DFT results

Q: What does r²SCAN+rVV10 give for C32H30S2 (P-1, no. 2)?
A: The E_above_hull is 144 meV atom⁻¹, the E_coh is 5.05 eV atom⁻¹ and the ρ_calc is 1.29 g/cm^3.

Q: What does r²SCAN+rVV10 give for La3CuGeSe7 (P6_3, no. 173)?
A: The E_above_hull is 0.0 meV atom⁻¹, the E_coh is 4.96 eV atom⁻¹ and the ρ_calc is 6.00 g/cm^3.

Task: estimate the r²SCAN+rVV10 result for Rb4CeNp3S8 (R-3m).
Answer: E_above_hull 0.0 meV atom⁻¹, E_coh 4.92 eV atom⁻¹, ρ_calc 5.21 g/cm^3 and formation energy E_f calculated with spin–orbit coupling (SOC) -1.911 eV atom⁻¹

Q: What does r²SCAN+rVV10 give for YH2Cl (R-3m, no. 166)?
A: The E_above_hull is 0.0 meV atom⁻¹, the E_coh is 4.03 eV atom⁻¹ and the ρ_calc is 3.65 g/cm^3.

Q: What does r²SCAN+U give for Cs2Li2CoO4 (P-1, no. 2)?
A: The E_above_hull is 3 meV atom⁻¹ and the ρ_calc is 4.49 g/cm^3.

Q: What does r²SCAN+rVV10 give for BaO (P6_3/m, no. 176)?
A: The E_above_hull is 211 meV atom⁻¹, the E_coh is 5.16 eV atom⁻¹ and the ρ_calc is 4.04 g/cm^3.
In experiments on BaO (Fm-3m), the cohesive energy is 241 kcal/mol (298 K). In experiments on BaO (rock salt, Fm-3m), the density is 5.992 g/cm³ (298 K, X-ray density).

Task: estimate the r²SCAN+rVV10 result for K2BaMgBr6 (P2_1/c, no. 14).
Answer: E_above_hull 57 meV atom⁻¹, E_coh 3.50 eV atom⁻¹ and ρ_calc 3.57 g/cm^3

Q: What does r²SCAN give for AcCdPO (P4/nmm, no. 129)?
A: The E_above_hull is 0.0 meV atom⁻¹, the E_coh is 4.70 eV atom⁻¹, the ρ_calc is 7.54 g/cm^3 and the formation energy E_f calculated with spin–orbit coupling (SOC) is -1.987 eV atom⁻¹.

Task: estimate the r²SCAN+rVV10 result for CsPrSiTe4 (P21/m) (remark: 4f levels left out).
Answer: E_above_hull 0.0 meV atom⁻¹, ρ_calc 5.12 g/cm^3 and formation energy E_f calculated with spin–orbit coupling (SOC) -1.030 eV atom⁻¹

Q: What does r²SCAN give for Mg3(PO4)2-III?
A: The E_above_hull is 15 meV atom⁻¹, the E_coh is 5.50 eV atom⁻¹ and the ρ_calc is 3.09 g/cm^3.
In experiments on Mg3(PO4)2 (farringtonite, P21/c), the density is 2.74 g/cm³ (measured specific gravity).

Q: What does r²SCAN+rVV10 give for C4H4Br2O2 (Pbca, no. 61)?
A: The E_above_hull is 279 meV atom⁻¹, the E_coh is 4.37 eV atom⁻¹ and the ρ_calc is 2.64 g/cm^3.

Task: estimate the r²SCAN result for FrInH4 (I4_1/amd, no. 141).
Answer: E_above_hull 0.0 meV atom⁻¹, ρ_calc 4.33 g/cm^3 and formation energy E_f calculated with spin–orbit coupling (SOC) -0.130 eV atom⁻¹

Q: What does r²SCAN+U give for Y3Mn2Sb3O14 (R-3m, no. 166)?
A: The E_above_hull is 0.0 meV atom⁻¹, the ρ_calc is 5.88 g/cm^3 and the formation energy E_f calculated with spin–orbit coupling (SOC) is -2.614 eV atom⁻¹.

Task: estimate the r²SCAN result for Na2NiRh2S6 (C2/m, no. 12).
Answer: E_above_hull 28 meV atom⁻¹, E_coh 3.99 eV atom⁻¹ and ρ_calc 4.06 g/cm^3

Task: estimate the r²SCAN+rVV10 result for Cs2CuScCl6 (Fm-3m, no. 225).
Answer: E_above_hull 23 meV atom⁻¹, E_coh 3.91 eV atom⁻¹ and ρ_calc 3.80 g/cm^3

Task: estimate the r²SCAN result for CsZn2AsH2 (Cmcm).
Answer: E_above_hull 19 meV atom⁻¹, E_coh 2.16 eV atom⁻¹ and ρ_calc 4.19 g/cm^3

Q: What does r²SCAN+rVV10 give for CsBa2US5 (Immm, no. 71)?
A: The E_above_hull is 0.0 meV atom⁻¹, the E_coh is 4.99 eV atom⁻¹, the ρ_calc is 4.59 g/cm^3 and the formation energy E_f calculated with spin–orbit coupling (SOC) is -2.046 eV atom⁻¹.

Q: What does r²SCAN+rVV10 give for C4H8ErNO8 (P21) (remark: 4f levels left out)?
A: The E_above_hull is 111 meV atom⁻¹ and the ρ_calc is 2.96 g/cm^3.

Task: estimate the r²SCAN result for Ag3PO4 (Pmn2_1, no. 31).
Answer: E_above_hull 24 meV atom⁻¹, E_coh 4.13 eV atom⁻¹ and ρ_calc 6.29 g/cm^3
Experiment gives Ag3PO4 (cubic, P-43n) a density of 6.37 g/cm³ (298 K).

Task: estimate the r²SCAN+rVV10 result for TaTe2Cl6 (P-1, no. 2).
Answer: E_above_hull 0.0 meV atom⁻¹, E_coh 3.58 eV atom⁻¹, ρ_calc 4.25 g/cm^3 and formation energy E_f calculated with spin–orbit coupling (SOC) -1.223 eV atom⁻¹

Q: What does r²SCAN+rVV10 give for Ga3AsSe3 (Cm, no. 8)?
A: The E_above_hull is 10 meV atom⁻¹, the E_coh is 3.51 eV atom⁻¹ and the ρ_calc is 5.13 g/cm^3.

Q: What does r²SCAN give for Hf(O2)(SO4) (Pnma, no. 62)?
A: The E_above_hull is 98 meV atom⁻¹, the E_coh is 5.33 eV atom⁻¹, the ρ_calc is 4.68 g/cm^3 and the formation energy E_f calculated with spin–orbit coupling (SOC) is -2.029 eV atom⁻¹.

Q: What does r²SCAN give for La7ScAl8O24 (Pm-3m, no. 221)?
A: The E_above_hull is 65 meV atom⁻¹, the E_coh is 6.76 eV atom⁻¹ and the ρ_calc is 6.28 g/cm^3.

Q: What does r²SCAN+rVV10 give for Cs2PbHg2Te4 (C2/m)?
A: The E_above_hull is 0.0 meV atom⁻¹, the E_coh is 2.49 eV atom⁻¹, the ρ_calc is 6.71 g/cm^3 and the formation energy E_f calculated with spin–orbit coupling (SOC) is -0.674 eV atom⁻¹.

Q: What does r²SCAN+rVV10 give for Cs2HgSBr6 (I4/mmm, no. 139)?
A: The E_above_hull is 42 meV atom⁻¹, the E_coh is 2.42 eV atom⁻¹, the ρ_calc is 4.73 g/cm^3 and the formation energy E_f calculated with spin–orbit coupling (SOC) is -0.995 eV atom⁻¹.

Task: estimate the r²SCAN+U result for AlTiW2O8 (P-1, no. 2).
Answer: E_above_hull 45 meV atom⁻¹ and ρ_calc 7.53 g/cm^3

Task: estimate the r²SCAN result for Nd2Cu(SO4)2(TeO3)2 (P-1, no. 2) (remark: 4f levels left out).
Answer: E_above_hull 0.0 meV atom⁻¹, ρ_calc 5.01 g/cm^3, net magnetic moment excluding 4f moments 0.00 μB per formula unit and formation energy E_f calculated with spin–orbit coupling (SOC) -1.959 eV atom⁻¹

Q: What does r²SCAN+rVV10 give for W2MoTe4Se2 (P3m1, no. 156)?
A: The E_above_hull is 51 meV atom⁻¹, the E_coh is 4.54 eV atom⁻¹, the ρ_calc is 8.48 g/cm^3 and the formation energy E_f calculated with spin–orbit coupling (SOC) is -0.272 eV atom⁻¹.

Task: estimate the r²SCAN result for CePt2In7 (I4/mmm, no. 139).
Answer: E_above_hull 0.0 meV atom⁻¹, E_coh 3.82 eV atom⁻¹, ρ_calc 9.47 g/cm^3, formation energy E_f calculated with spin–orbit coupling (SOC) -0.596 eV atom⁻¹ and N(E_F) with SOC 0.40 per eV per atom

Q: What does r²SCAN+rVV10 give for Tl5GaCl8 (F-43m, no. 216)?
A: The E_above_hull is 70 meV atom⁻¹, the E_coh is 3.03 eV atom⁻¹, the ρ_calc is 4.72 g/cm^3 and the formation energy E_f calculated with spin–orbit coupling (SOC) is -1.166 eV atom⁻¹.

Task: estimate the r²SCAN result for Tl2TcF7 (C2/c).
Answer: E_above_hull 50 meV atom⁻¹, E_coh 3.89 eV atom⁻¹, ρ_calc 6.54 g/cm^3 and formation energy E_f calculated with spin–orbit coupling (SOC) -2.190 eV atom⁻¹

Task: estimate the r²SCAN+U+rVV10 result for (NH4)3Fe(PO3F)2F2 (P2_1/m, no. 11).
Answer: E_above_hull 0.0 meV atom⁻¹ and ρ_calc 2.35 g/cm^3